Zn$_{9}$NiMn$_{2}$ [P$\bar{1}$]
functional: r2SCAN
D(E$_{F}$): 0.31 per eV per atom

Zn$_{4}$Rh$_{2}$Ca$_{3}$ [C2/m]
functional: r2SCAN
D(E$_{F}$): 0.35 per eV per atom